zinc-blende PbSe / DFT-LDA / cell volume V (Z = 4): 301.0 Å³ / volume per atom: 37.63 Å³
Sr2Rh5Cu12 (R-3m, No. 166) / r²SCAN / volume of the unit cell (hexagonal axes, Z = 3): 844.7 Å³
SnV2O6 (P-31m, No. 162) / r²SCAN / unit cell volume (9 atoms): 93.51 Å³ / volume per atom: 10.39 Å³
Mg2HfZrO6 (P4/mmm, No. 123) / SevenNet-l3i5+D3(BJ) (machine-learned potential) / unit cell volume: 136.1 Å³ / number of formula units Z: 1
InSiGe2C3N (Pm, No. 6) / r²SCAN / cell volume: 98.19 Å³ / number of formula units Z: 1 / volume per atom: 12.27 Å³
BaLaAuS3 (Cmcm) / r²SCAN / cell volume: 626.2 Å³ / number of formula units Z: 4 / volume per atom: 26.09 Å³
BeZn3Te4 (P-4m2) / MS-B86bl / cell volume (Z = 1): 217.0 Å³
Cd2Sc2InGaO8 (C2/m, No. 12) / GGA-PBE / unit cell volume: 373.5 Å³ / number of formula units Z: 2
Hf2B2Bi (P-6m2, No. 187) / rev-vdW-DF2 / unit-cell volume (5 atoms): 75.80 Å³
Al4PAs2Sb (R3m, No. 160) / GGA-PBEsol / cell volume (hexagonal axes, 24 atoms): 570.4 Å³ / volume per atom: 23.77 Å³
Lu5Rh3 (P6_3/mcm, No. 193) / r²SCAN / conventional cell volume: 343.8 Å³ / number of formula units Z: 2 / volume per atom: 21.49 Å³
MgPdAu6 (I4/mmm) / GGA-PBEsol / unit cell volume (16 atoms): 265.1 Å³
Zr6InBi2 (P-62m, No. 189) / r²SCAN / conventional cell volume: 213.6 Å³ / number of formula units Z: 1
AlSb / PET-OMat-S+D3(BJ) (machine-learned potential) / conventional cell volume: 233.1 Å³ / number of atoms in the cell: 8
Lu2InBiO6 (R3, No. 146) / GGA-PBEsol / unit cell volume (hexagonal axes, 30 atoms): 419.7 Å³ / volume per atom: 13.99 Å³
Ti2VCN2 (Immm, No. 71) / PET-OMat-S (machine-learned potential) / unit cell volume: 113.9 Å³ / number of atoms in the cell: 12
Sc2AlGaW2O12 (P-3, No. 147) / r²SCAN / unit-cell volume (18 atoms): 190.6 Å³
PtCuAl (F-43m, No. 216) / PET-OMat-S (machine-learned potential) / unit-cell volume (12 atoms): 201.2 Å³ / volume per atom: 16.77 Å³
TiPdGe (P-62m, No. 189) / DFT-LDA / volume of the unit cell (9 atoms): 134.6 Å³ / volume per atom: 14.95 Å³
CaGe4Sb3Te2 (R-3m) / r²SCAN / unit cell volume (hexagonal axes): 786.9 Å³ / number of atoms in the cell: 30
NiPt (R-3m, No. 166) / EAM (force field) / unit-cell volume (hexagonal axes): 75.93 Å³ / number of formula units Z: 3
Ga2AlAs3 (P6_3mc, No. 186) / optB88-vdW / cell volume (12 atoms): 289.2 Å³
As2SSe2 (C2/m, No. 12) / SCAN+rVV10 / volume of the conventional unit cell (10 atoms): 221.1 Å³
La4TiV4O15 (C2/c, No. 15) / r²SCAN / conventional cell volume: 1158 Å³ / number of formula units Z: 4
MnCo3Ga4 (I4/mmm, No. 139) / r²SCAN / unit cell volume: 196.8 Å³ / number of atoms in the cell: 16 / volume per atom: 12.30 Å³
K2Ga2As2O7 (P-31c, No. 163) / r2SCAN+rVV10 / unit cell volume (26 atoms): 423.3 Å³
Zr2VCr (R-3m, No. 166) / HISS (remark: doubtful) / volume of the unit cell (hexagonal axes): 475.3 Å³ / number of atoms in the cell: 24
Ir2FeAl (Fm-3m, No. 225) / r²SCAN / unit cell volume (16 atoms): 216.5 Å³ / volume per atom: 13.53 Å³
Hf2Pt2Sn (P4/mbm, No. 127) / r²SCAN / cell volume V (10 atoms): 192.0 Å³
Ca3Mg (Pm-3m, No. 221) / PET-OMat-S (machine-learned potential) / cell volume: 144.8 Å³ / number of formula units Z: 1
full-Heusler Ni2TiIn / r2SCAN0 / cell volume (16 atoms): 219.5 Å³ / volume per atom: 13.72 Å³
Ba5Sr4Ca3 (P-1, No. 2) / r²SCAN / volume of the conventional unit cell: 688.8 Å³ / number of formula units Z: 1